crystal & space group & system & method & result & experiment \\
\hline
Ba$_2$ZnS$_2$F$_2$ & P$\bar{4}$m2 & - & r²SCAN & phonon contribution to the entropy (T = 50 K) 23.8 J/(mol K); phonon contribution to the entropy (T = 100 K) 76.3 J/(mol K); phonon contribution to the entropy (T = 200 K) 167.3 J/(mol K); phonon contribution to the entropy (T = 298 K) 230.3 J/(mol K); phonon contribution to the entropy (T = 600 K) 347.9 J/(mol K); phonon contribution to the entropy (T = 1000 K) 436.1 J/(mol K) & - \\
Y2RuF2(1 0 0) surface & #139 & 12.2 Å thick film & PBEsol+DMFT & linear specific heat coefficient γ 2.225 mJ/(mol K²) & - \\
SrLaN$_4$ & C2 & - & r²SCAN & distance to the convex hull 23 meV atom⁻¹; cohesion energy 4.97 eV per atom; density of states at the Fermi level 0.48 per eV per atom; band value of the electronic specific heat coefficient 6.84 mJ/(mol K²); density 5.23 g/cm³ & - \\
Pr$_9$Ga$_4$ & I4/m & - & r²SCAN & distance to the convex hull 4 meV atom⁻¹; density of states at the Fermi level 0.81 per eV per atom; band value of the electronic specific heat coefficient 24.7 mJ/(mol K²); density 6.60 g/cm³ & - \\
Ni3Ga & Pm-3m & - & r²SCAN & distance to the convex hull 0.0 meV atom⁻¹; cohesion energy 4.48 eV per atom; density of states at the Fermi level 0.52 per eV per atom; band value of the electronic specific heat coefficient 4.92 mJ/(mol K²); density 9.21 g/cm³ & Sommerfeld coefficient 24 mJ/(mol K²) (Cu3Au type) \\
YSiTe3 & P-31m & - & r2SCAN+rVV10 & isochoric heat capacity C$_V$ at T = 50 K 54.5 J/(mol K); isochoric heat capacity C$_V$ at T = 100 K 87.5 J/(mol K); isochoric heat capacity C$_V$ at T = 200 K 109.5 J/(mol K); isochoric heat capacity C$_V$ at T = 298 K 117.0 J/(mol K); isochoric heat capacity C$_V$ at T = 600 K 122.5 J/(mol K); isochoric heat capacity C$_V$ at T = 1000 K 124.0 J/(mol K) & - \\
Y$_2$Pd$_3$Zn$_5$ & C2/c & - & r²SCAN & distance to the convex hull 54 meV atom⁻¹; cohesion energy 3.39 eV per atom; density of states at the Fermi level 0.39 per eV per atom; band value of the electronic specific heat coefficient 9.2 mJ/(mol K²); density 7.73 g/cm³ & - \\
VFeCoGa & F$\bar{4}$3m & +0.8% uniaxial strain along [001] & PBEsol+DMFT & linear specific heat coefficient γ 25.956 mJ/(mol K²) & - \\
LaPt3P & I4mm & - & r²SCAN & distance to the convex hull 33 meV atom⁻¹; cohesion energy 5.98 eV per atom; density of states at the Fermi level 0.46 per eV per atom; band value of the electronic specific heat coefficient 5.40 mJ/(mol K²); density 13.68 g/cm³; formation energy per atom including spin-orbit coupling -1.083 eV per atom & - \\
Ba$_4$Ru$_3$NbO$_{12}$ & R$\bar{3}$m & - & r²SCAN & distance to the convex hull 0.0 meV atom⁻¹; cohesion energy 5.76 eV per atom; density of states at the Fermi level 0.26 per eV per atom; band value of the electronic specific heat coefficient 12.2 mJ/(mol K²); density 6.87 g/cm³ & - \\
GdNi$_{12}$B$_6$ & Cmc2$_1$ & - & r²SCAN & distance to the convex hull 0.0 meV atom⁻¹; cohesion energy 5.50 eV per atom; density of states at the Fermi level 0.44 per eV per atom; band value of the electronic specific heat coefficient 19.9 mJ/(mol K²); density 8.13 g/cm³ & - \\
YNiCuGa2 & I-4m2 & - & r²SCAN & distance to the convex hull 51 meV atom⁻¹; cohesion energy 4.18 eV per atom; density of states at the Fermi level 0.60 per eV per atom; band value of the electronic specific heat coefficient 7.05 mJ/(mol K²); density 7.04 g/cm³ & - \\
ScAl5N6 & P31m & - & PET-OMAD-S (machine-learned potential) & lowest ω$_{opt}$(Γ) (< 0 if imaginary) 217.7 1/cm; average linear thermal expansion coefficient at 300 K 3.157 ×10⁻⁶ K⁻¹; mode-averaged Grüneisen parameter at T = 300 K 0.726; isobaric heat capacity C$_p$ at T = 300 K 192.2 J/(mol K); entropy (298.15 K) 137.4 J/(mol K) & - \\
La$_2$Pd$_4$CuAs$_3$ & P$\bar{4}$m2 & - & r²SCAN & distance to the convex hull 40 meV atom⁻¹; cohesion energy 4.61 eV per atom; density of states at the Fermi level 0.36 per eV per atom; band value of the electronic specific heat coefficient 8.4 mJ/(mol K²); density 8.59 g/cm³ & - \\
Ba$_4$Ni & Fdd2 & - & r²SCAN & distance to the convex hull 31 meV atom⁻¹; cohesion energy 2.53 eV per atom; density of states at the Fermi level 0.79 per eV per atom; band value of the electronic specific heat coefficient 9.35 mJ/(mol K²); density 3.86 g/cm³ & - \\
Ge$_2$TeS$_2$ & Cc & - & r2SCAN+rVV10 & phonon contribution to the entropy (T = 50 K) 37.0 J/(mol K); phonon contribution to the entropy (T = 100 K) 79.0 J/(mol K); phonon contribution to the entropy (T = 200 K) 143.0 J/(mol K); phonon contribution to the entropy (T = 298 K) 187.0 J/(mol K); phonon contribution to the entropy (T = 600 K) 270.5 J/(mol K); phonon contribution to the entropy (T = 1000 K) 333.5 J/(mol K) & - \\
CH$_6$N$_2$ & P2$_1$/c & - & r2SCAN+rVV10 & isochoric heat capacity C$_V$ at T = 50 K 18.9 J/(mol K); isochoric heat capacity C$_V$ at T = 100 K 38.7 J/(mol K); isochoric heat capacity C$_V$ at T = 200 K 59.4 J/(mol K); isochoric heat capacity C$_V$ at T = 298 K 74.7 J/(mol K); isochoric heat capacity C$_V$ at T = 600 K 121.5 J/(mol K); isochoric heat capacity C$_V$ at T = 1000 K 160.2 J/(mol K) & - \\
Zr$_6$CrTe$_2$ & P$\bar{6}$2m & - & r²SCAN & distance to the convex hull 25 meV atom⁻¹; cohesion energy 5.17 eV per atom; density of states at the Fermi level 0.67 per eV per atom; band value of the electronic specific heat coefficient 14.31 mJ/(mol K²); density 7.23 g/cm³; formation energy per atom including spin-orbit coupling -0.483 eV per atom & - \\
ThIrBC & P4/nmm & - & r²SCAN & distance to the convex hull 0.0 meV atom⁻¹; cohesion energy 7.46 eV per atom; density of states at the Fermi level 0.23 per eV per atom; band value of the electronic specific heat coefficient 2.12 mJ/(mol K²); density 12.88 g/cm³; formation energy per atom including spin-orbit coupling -0.736 eV per atom & - \\
Ge$_3$TaSb$_{23}$Se$_{43}$ & R3 & - & r2SCAN+rVV10, harmonic & r2SCAN zero-point vibrational energy 21.6 meV atom⁻¹; lattice vibrational entropy (r2SCAN, T = 298 K) 3122 J/(mol K) & - \\
ScTiZn & P4/nmm & - & PBEsol+DMFT & linear specific heat coefficient γ 6.963 mJ/(mol K²) & - \\
Ca2RhSi & Pmc21 & - & PET-MAD, harmonic, on a structure that the potential relaxed and DFT didn't & upper edge divided by lower edge of the lowest-frequency gap in the phonon spectrum computed with a machine-learning force field (1 without a gap) 1.12; zero-point energy from a machine-learned potential 30.7 meV atom⁻¹; harmonic lattice entropy at 298 K from ML force field phonons 140.0 J/(mol K) & - \\
La8CoNiIr2 & Cmmm & - & r²SCAN & distance to the convex hull 55 meV atom⁻¹; cohesion energy 4.95 eV per atom; density of states at the Fermi level 0.76 per eV per atom; band value of the electronic specific heat coefficient 21.5 mJ/(mol K²); density 6.82 g/cm³; formation energy per atom including spin-orbit coupling -0.353 eV per atom & - \\
LaCu2Zn10 & Fmmm & - & r²SCAN & distance to the convex hull 60 meV atom⁻¹; cohesion energy 2.25 eV per atom; density of states at the Fermi level 0.28 per eV per atom; band value of the electronic specific heat coefficient 8.7 mJ/(mol K²); density 7.69 g/cm³ & - \\